Calculated properties

At the r²SCAN level, the Ta-Mo compound TaMo (space group Cmmm) shows a total magnetic moment of 0.00 μB/formula unit.

According to r2SCAN+U, Ba4 Fe1 O12 Sb2 Sr1 (space group R$\bar{3}$m) has a total magnetic moment of 6.0 μB/formula unit.

According to r²SCAN, the Pu-Ni-Al compound PuNiAl (space group P$\bar{6}$2m) has a total magnetic moment of 0.00 μB/formula unit.

At the PBE+U level, GdAgTi2O6 (space group Pmc21) (remark: other calculations of this phase find no net moment) shows a total magnetic moment of 7.0 μB/formula unit.